AlTiSe (space group P4/nmm, No. 129) | GGA-PBEsol | conventional cell volume (6 atoms) 102.0 Å³
defect chalcopyrite cadmium gallium sulfide (space group I4̄, No. 82) | PET-OMAD-S (machine-learned potential) | unit cell volume 310.8 Å³ | number of atoms in the cell 14
B₃PAsSb (space group P3m1, No. 156) | MS-B86bl | volume of the conventional unit cell 87.67 Å³ | number of atoms in the cell 6 | volume per atom 14.61 Å³
MnO2 (space group P42nm) | MACE-MPA-0 (machine-learned potential) | cell volume 58.69 Å³ | number of formula units Z 2